Ti3Mo4C7 (R3) by r2SCAN -> net magnetic moment 0.00 μB/formula unit